Calculated properties

We ran r2SCAN+rVV10 on orthorhombic calcium metaplumbate and found that its unit cell volume (20 atoms) is 270.7 Å³. We ran PBEsol on AlSi3 in P-6m2, #187 and found that its cell volume is 58.22 Å³ and its number of atoms in the cell is 4. We ran PBE on SnNa2Cs2Se4 in Ibam, #72 and found that its unit-cell volume is 1327 Å³ and its number of atoms in the cell is 36. When SnAuLa in P-62m, #189 is calculated with r²SCAN, the unit cell volume (Z = 3) is 233.4 Å³.